Calculated properties

At the DFT (r2SCAN) level, Ca₂ScNbO₆ (P2₁/c) (evaluated at temperature T = 600 K) shows a median phonon mean free path for heat conduction of 12 nm, a median vg of heat-carrying phonons of 3.8 km s⁻¹ and a median lifetime of the phonons responsible for heat conduction of 2.5 ps.
At the DFT (r2SCAN) level, Rh₄Zn₃As (P4/mmm) shows a number of 4d electrons per rhodium atom in filled states of 8.6, an EF-referenced center of mass of the occupied Rh 4d partial DOS of -2.72 eV, a number of 3d electrons per zinc atom in filled states of 10, an EF-referenced center of mass of the occupied Zn 3d partial DOS of -7.40 eV, a number of 4s electrons per arsenic atom in filled states of 1.6 and an EF-referenced center of mass of the occupied As 4s partial DOS of -12.88 eV.
According to DFT (r2SCAN), Ba2PdPt3Zn4 (P-4m2) has a volume of 21 Å³/atom.
At the r2SCAN+rVV10 level, Sn₂SiTe₆ (Cm) shows a D_calc of 5.95 g/cc, an energy relative to the most stable decomposition products of 16 meV/atom, an energy of cohesion of 3.13 eV/atom and a total density of states (TDOS) at EF of 0.34 per eV per atom.
According to rev-vdW-DF2, TiPt₃Se₆Te₂ (P3m1) has a volume of 22 Å³/atom.
At the HSE06 + SOC level, monoclinic AgO shows a σ/τ (undoped, 600 K) of 0.0065 ×10¹⁸ per Ω m s and a σ/τ (undoped, 900 K) of 0.17 ×10¹⁸ per Ω m s.
According to DFT (r2SCAN), RhPd₁₂Ag₃ (P4/mmm) has a Vzz(Rh) of -1.38 ×10²¹ V/m² and a ηQ(Rh) of 0.00.
At the DFT (r2SCAN) level, ZrAgInSn (Pmmm) shows a density of states within about 0.2 eV of the Fermi energy of 0.345 states/eV per atom, an average Fermi velocity of 6.519 10⁵ m/s, an intraband plasma frequency ωp (isotropic average) of 5.155 eV and a bulk resistivity × MFP, directional mean of 15.66 10⁻¹⁶ Ω m².
At the DFT (r2SCAN) level, BaNi₃Zn₂ (P6/mmm) shows a Vzz(Ba) of 13.1 ×10²¹ V/m², a ηQ(Ba) of 0.00, a magnitude of CQ(Ba) of 74.6 MHz, a position of the highest-frequency peak in the barium NQR spectrum of 37.3 MHz, a Vzz(Ni) of -2.39 ×10²¹ V/m² and a ηQ(Ni) of 0.18.
At the DFT (r2SCAN) level, Sc₄AlSnN₂ (P6̄m2) shows a free-carrier plasma energy without interband screening of 3.88 eV, a minimum unscreened ħω_p over polarizations of 1.61 eV, a ħω of the lowest plasmon of 13.23 eV, a −Re(ε)/Im(ε) at a wavelength of 633 nm of 0.00, a solar absorptance αs (opaque) of 46 % and a luminous transmittance T_lum for a 10 nm thin film of 36 %.
At the hybrid DFT (HSE06) level, Sr₂ZnBr₆ (P2₁/c) shows a computed smallest direct band-gap energy Eg,dir of 4.88 eV and a computed Eg^SOC of 4.84 eV.
At the hybrid DFT (HSE06) level, NaAlTe2 (P3121) shows a computed smallest direct band-gap energy Eg,dir of 2.91 eV and a computed Eg^SOC of 2.68 eV.
At the r2SCAN with HSE06 band edges level, V on Cd's site in Na3Cd2AsO6 (C2/m) (in the growth that favours it most) shows a defect formation energy of the +3 charge state for EF at the valence band edge of -2.73 eV, a defect formation energy of the +2 charge state for EF at the valence band edge of -2.26 eV, a defect formation energy of the +1 charge state for EF at the valence band edge of -0.94 eV, a defect formation energy of the 0 charge state for EF at the valence band edge of 1.56 eV and a defect formation energy of the -1 charge state for EF at the valence band edge of 4.73 eV.
According to MACE-MPA-0 (machine-learned potential), Ca₂Bi₂S₇ (Imma) has a Voigt–Reuss–Hill shear modulus of 17.72 GPa, a Hill-averaged Young's modulus of 48.22 GPa, an isotropic Poisson ratio (VRH) of 0.361, a speed of sound (longitudinal, polycrystalline) of 4.345 km s⁻¹, a speed of sound (shear waves, polycrystal) of 2.026 km s⁻¹ and a θD from elastic constants of 231.4 K.
At the DFT (r2SCAN) level, MgZrO₃ (R3c) (evaluated at temperature T = 300 K) shows a lattice contribution to the thermal conductivity along a within one grain of size 100 nm of 6.2 W m⁻¹ K⁻¹, a b-axis lattice thermal conductivity of a single 100 nm grain of 6.2 W m⁻¹ K⁻¹ and a κL ∥ c (within one 100 nm grain) of 6.7 W m⁻¹ K⁻¹.
According to DFT-PBEsol, TaCo₃ (I4/mmm) has a formation energy from the elements of -0.2 eV/atom.
At the DFT (r2SCAN) level, ThNiPH (P4/nmm) shows an absorption cross section per particle volume (C_abs/V) for a small sphere immersed in water, 400 to 700 nm of 17 μm²/μm³ and an absorption cross section per particle volume (C_abs/V) for a small sphere immersed in water, 700 to 1350 nm of 2.4 μm²/μm³.
At the DFT (r2SCAN) level, monoclinic FeGe shows a bulk resistivity times mean free path along the axis where the product is largest of 28.6 ×10⁻¹⁶ Ω m² and a spin polarization of the current of 40 %.
At the DFT (r2SCAN) level, Ti3VRh12 (P4/mmm) shows a lightness (L*) of 86, an a* value of 0.00, a colour coordinate b* of -2 and a C*ab of 2.
According to hybrid DFT (HSE06), Cs₃Bi(PO₄)₂ (P3̄m1) has a computed smallest direct band-gap energy Eg,dir of 5.29 eV, a computed Eg^SOC of 4.29 eV and a computed minimum direct band gap with spin-orbit coupling of 4.49 eV.
According to r2SCAN+rVV10, amorphous In53Al25Sn22 oxide (remark: a learned potential made the glass) has a material density of 6.018 g/cc, an E of 115.871 GPa, an average cation coordination of 5.377, a mean nearest-neighbour bond distance of 2.055 Å and a formation energy E_f of -2.109 eV/atom.
At the DFT (r2SCAN) level, CuZr₂N₃ (P6₃/mmc) shows a compression modulus of 201 GPa.
At the hybrid DFT (HSE06) level, VSbO₄ (Pnna) shows a computed energy gap of 2.4 eV.
At the DFT (r2SCAN) level, Ca₃Ni₆Si₂ (Im3̄m) shows an electron population outside the atomic regions per formula unit of 0.20.
According to DFT (r2SCAN), ScAgAu (I4mm) has a total DOS at the Fermi energy calculated with SOC of 0.35 per eV per atom.
At the r2SCAN with HSE06 band edges level, magnesium substituting for copper (Mg_{Cu}) in wittichenite BiCu₃S₃ (4a site (0.06, 0.17, 0.6), most favorable growth conditions for the defect) shows a defect formation energy of the +1 charge state for EF at the valence band edge of 0.02 eV and a defect formation energy of the -1 charge state for EF at the valence band edge of 3.00 eV.
According to DFT (r2SCAN), NbCo4In (F-43m) has an average Bader volume per Nb atom of 14.4 Å³, an average Bader volume per Co atom of 12.3 Å³ and an average Bader volume per In atom of 16.1 Å³.
At the r2SCAN+rVV10 level, Rb₈CmO₆ (P1̄) shows a formation energy from the elements of -1.5 eV/atom.
According to DFT (r2SCAN), CaYCo (Cmcm) has a volume of 28 Å³/atom.
At the DFT (r2SCAN) level, Mg₂Zn₂S₃Te (P3m1) (at 4 gigapascals) (remark: without LO-TO splitting) shows a highest optical phonon frequency at Γ of 433 cm⁻¹.
At the DFT (r2SCAN) level, Sc₅SnSe₄ (I4/m) shows a number of 4p electrons per selenium atom in filled states of 4.8 and an EF-referenced center of mass of the occupied Se 4p partial DOS of -5.10 eV.
According to r2SCAN+U+rVV10, V₃Br₇Cl (P3m1) has a spin polarization of the current of 100 %.